Formula, Space group, Theory, Unit cell volume [Å³], Number of formula units Z
tetragonal Ti5GeSb2, "I4/mcm, #140", r2SCAN, 561.3, 4